{"formula": "MgMn2O4", "sg": "I4_1/a", "xc": "r2SCAN + SOC", "magnetocrystalline anisotropy constant [MJ/m³]": -2.30, "magnetic anisotropy energy (MAE) [meV per magnetic atom]": -0.54}
{"formula": "CdMnBr4", "sg": "R-3m", "xc": "r2SCAN + SOC", "magnetocrystalline anisotropy constant [MJ/m³]": -0.084, "magnetic anisotropy energy (MAE) [meV per magnetic atom]": -0.087, "spin-only saturation magnetization μ₀M_s [T]": 0.35}
{"formula": "Ru2MnAl", "sg": "P4/mmm", "xc": "r2SCAN + SOC", "magnetocrystalline anisotropy constant [MJ/m³]": -1.03, "magnetic anisotropy energy (MAE) [meV per magnetic atom]": -0.34}
{"formula": "FeIr2", "sg": "Cmcm", "xc": "r2SCAN + SOC", "magnetocrystalline anisotropy constant [MJ/m³]": 12.7, "magnetic anisotropy energy (MAE) [meV per magnetic atom]": 3.2}
{"formula": "Ti2MnPt2CuGa2", "sg": "P-4m2", "xc": "r2SCAN + SOC", "magnetocrystalline anisotropy constant [MJ/m³]": 1.23, "magnetic anisotropy energy (MAE) [meV per magnetic atom]": 0.89}
{"formula": "ZrCoRuSn", "sg": "F-43m", "xc": "r2SCAN + SOC", "magnetocrystalline anisotropy constant [MJ/m³]": -0.35, "magnetic anisotropy energy (MAE) [meV per magnetic atom]": -0.14}
{"formula": "Mg2ZnMnO4", "sg": "I-42m", "xc": "r2SCAN + SOC", "magnetocrystalline anisotropy constant [MJ/m³]": 0.048, "magnetic anisotropy energy (MAE) [meV per magnetic atom]": 0.029}
{"formula": "Ni2PtGa", "sg": "P4/mmm", "xc": "r2SCAN + SOC", "magnetocrystalline anisotropy constant [MJ/m³]": 1.99, "magnetic anisotropy energy (MAE) [meV per magnetic atom]": 0.31, "μ₀H_a [T]": 22, "hardness parameter κ": 7.03, "theoretical limit of the magnetic energy product (BH)_max [kJ/m³]": 10, "spin-only saturation magnetization μ₀M_s [T]": 0.23}